Calculated properties

BeCd2STe2 (I-4m2) | PBEsol | lowest zone-center optical phonon frequency (negative if imaginary): 45.47 cm-1 | coefficient of linear expansion at 300 K averaged over the three principal axes: 6.240 ×10⁻⁶ K⁻¹ | Grüneisen parameter at 300 K: 0.697 | Cp at 300 K: 138.18 J/(mol K) | third-law entropy at 298.15 K: 221.46 J/(mol K)